Simulation summary

Crystal; Space group; Method; DMFT luminous transmittance of a 10 nm thick metallic film [%]; Paramagnetic gap from the DMFT optics calculation [eV]; DMFT optical spectral weight below 0.5 eV relative to band theory [%]; DMFT absorption coefficient at 5000 nm [per μm]; R(5000 nm) from DMFT [%]; DMFT solar absorptance of a flat surface [%]
ScMnSi; P-62m; r2SCAN+DMFT at 600 K with a fixed double counting; 28; 0.0; 65; 20.5; 78; 47.3